rhombohedral Ga2Al2BAs5 (R3m, rhombohedral)
functional: r²SCAN
unit cell volume (hexagonal axes, Z = 3): 631.7 Å³
volume per atom: 21.06 Å³